Simulation summary

- monoclinic Ba$_2$BiSbO$_6$: r²SCAN cell volume (Z = 2) 314.6 Å³